| Compound | Space group | Method | Remark | Result |
|---|---|---|---|---|
| ReIr8 | I4/mmm | HSE12 | - | unit cell volume 251.3 Å³; number of atoms in the cell 18 |
| W4Ta7Mo5 | P-43m | optB88-vdW | - | unit cell volume (16 atoms) 267.9 Å³ |
| Y3C | R-3m | MACE-MPA-0 (machine-learned potential) | - | unit cell volume (hexagonal axes) 312.2 Å³; number of formula units Z 3 |
| rhombohedral Be₂KBO₃F₂ | R32 | rMS-RPBEl | doubtful: it relaxed to a cell whose proportions differ from the given one's by over 8% | unit cell volume (hexagonal axes) 352.3 Å³; number of atoms in the cell 27; volume per atom 13.05 Å³ |
| tetragonal GdSr₂NaTe₄ | I4̄m2 | r²SCAN+rVV10 | - | unit cell volume 544.2 Å³; number of formula units Z 2; volume per atom 34.01 Å³ |
| hexagonal Hf₂MgLi₂N₄ | P6₃/mmc | DFT (r2SCAN) | - | unit cell volume 189.9 Å³; number of atoms in the cell 18 |
| trigonal CuNaCl₂ | P3m1 | PBE+U | - | unit cell volume (Z = 1) 98.64 Å³; volume per atom 24.66 Å³ |
| tetragonal barium metatitanate | - | DFT (PBE) | - | unit cell volume (5 atoms) 67.05 Å³; volume per atom 13.41 Å³ |
| hexagonal ScInSe₃ | P6₃/mmc | SevenNet-0 (machine-learned potential) | - | unit cell volume 273.9 Å³; number of formula units Z 2 |
| triclinic CsSiPTe | P1̄ | r²SCAN+rVV10 | - | unit cell volume 276.1 Å³; number of atoms in the cell 8; volume per atom 34.51 Å³ |
| orthorhombic germanium(II) sulfide | Pnma | rev-vdW-DF2 | - | unit cell volume 167.3 Å³; number of formula units Z 4 |
| tetragonal Ru₂NbTi | P4/mmm | DFT (PBE) | - | unit cell volume (4 atoms) 61.52 Å³ |
| rhombohedral Ba₃Ge₂O₄ | R3̄m | r²SCAN+rVV10 | - | unit cell volume (hexagonal axes, 27 atoms) 554.0 Å³ |
| hexagonal Ga₅Hg | P6̄m2 | PET-OMAD-S (machine-learned potential) | - | unit cell volume 113.5 Å³; number of formula units Z 1 |
| cubic Sn₂CuPd | Fm3̄m | rSCAN | - | unit cell volume 298.4 Å³; number of formula units Z 4 |
| monoclinic AlAcLi₂Te₃S | Cm | MACE-MPA-0 (machine-learned potential) | - | unit cell volume 453.6 Å³; number of formula units Z 2 |
| Sc3Hf3MnTe2 | P-62m | MACE-MPA-0 (machine-learned potential) | - | unit cell volume (9 atoms) 195.5 Å³ |
| cubic Fe₄Mn₃LaO₁₂ | Im3̄ | r²SCAN+U | - | unit cell volume (40 atoms) 420.8 Å³ |
| Mn2FeCo | Pmm2 | DFT (PBEsol) | doubtful | unit cell volume (Z = 1) 40.08 Å³ |
| monoclinic Cs₃AsF₆ | C2/m | DFT (r2SCAN) | - | unit cell volume 905.6 Å³; number of atoms in the cell 40 |
| monoclinic BeCu₂GeSe₃Te | Cm | PET-MAD-S 1.6 (machine-learned potential) | - | unit cell volume (Z = 2) 345.9 Å³ |
| PbNiO3 | P63/mmc | r²SCAN+U | - | unit cell volume 122.0 Å³; number of atoms in the cell 10; volume per atom 12.20 Å³ |
| Ta7In | Fm-3m | DFT (r2SCAN) | - | unit cell volume 594.9 Å³; number of atoms in the cell 32 |
| tetragonal Ag₂FCl | P4/mmm | DFT (PBEsol) | - | unit cell volume (Z = 1) 69.30 Å³ |
| tetragonal gallium(III) phosphate (GaPO₄) | I4̄ | SG4 | - | unit cell volume 183.7 Å³; number of formula units Z 2; volume per atom 15.30 Å³ |
| orthorhombic CdCa₂O₃ | Immm | hybrid DFT (HSE06) | - | unit cell volume (12 atoms) 163.1 Å³ |
| orthorhombic Sn₃Al₄La₂Si | Amm2 | PET-OMat-S (machine-learned potential) | doubtful: it relaxed to a cell whose proportions differ from the given one's by over 8% | unit cell volume 480.3 Å³; number of formula units Z 2; volume per atom 24.02 Å³ |
| orthorhombic lithium gallium diselenide (LiGaSe₂) | Pna2₁ | hybrid DFT (HSE06) | - | unit cell volume (Z = 4) 375.8 Å³ |
| NiZrF6 | Fm-3m | DFT (PBE) | - | unit cell volume (32 atoms) 526.1 Å³; volume per atom 16.44 Å³ |
| tetragonal Mo₂Ti | I4/mmm | DFT (r2SCAN) | - | unit cell volume (Z = 2) 94.19 Å³ |
| RaAl2H6 | R3m | PET-MAD-S 1.6 (machine-learned potential) | - | unit cell volume (hexagonal axes, 27 atoms) 513.4 Å³ |
| monoclinic Co₂VHfB₆ | C2/m | DFT (PBEsol) | - | unit cell volume (40 atoms) 332.4 Å³ |